monoclinic Y3Pt7Ga4 in C2/m
functional: DFT (r2SCAN)
real part of the dielectric constant at a wavelength of 633 nm: 2.3
ε2 at 633 nm: 18

Sc4Rh3Ga in P4/mmm
functional: DFT (r2SCAN)
Sc-3d N(EF) per eV per Sc atom: 0.29
Rh-4d N(EF) per eV per Rh atom: 0.28
Ga-4s N(EF) per eV per Ga atom: 0.037
Ga-4p N(EF) per eV per Ga atom: 0.25